DFT results

r²SCAN predicts that triclinic Ni5Pd4Cu2 [P-1, no. 2] has a magnetic moment per atom of 0.4 Bohr magnetons per atom. r²SCAN gives monoclinic Ti4Sn [P21/m, no. 11] (remark: the magnetic order is undecided) a magnetic moment per atom of 0.1 Bohr magnetons per atom.